Simulation summary

Formula  Space group  Method  Result
C20H28Na2O26Zn  C2/m, monoclinic  r2SCAN+rVV10  E above hull 89 meV/atom; cohesive energy (E_coh) 4.78 eV/atom; ρ 1.87 g/cm^3
Au1 Ti5 Zn6  Immm, orthorhombic  r2SCAN  product of resistivity and electron mean free path along the least favourable axis 67.8 ×10⁻¹⁶ Ω m²; spin polarization of the current -5 %
C1 Li1 Ni1 Rh2  P4/mmm, tetragonal  PBEsol  elastic constant C33 353.6 GPa; elastic constant C44 57.47 GPa; Poisson's ratio (Voigt–Reuss–Hill average) 0.300; polycrystalline longitudinal sound velocity 6.369 km s⁻¹; polycrystalline shear wave velocity 3.407 km s⁻¹; Debye temperature from elastic wave velocities 499.0 K
Al4 As5 Ga2 P1  P3m1, trigonal  SevenNet-l3i5 (machine-learned potential)  GH 31.35 GPa; VRH-averaged elastic modulus E 81.14 GPa; elastic constant C11 111.0 GPa; elastic constant C12 48.75 GPa; elastic constant C13 36.17 GPa; elastic constant C33 127.0 GPa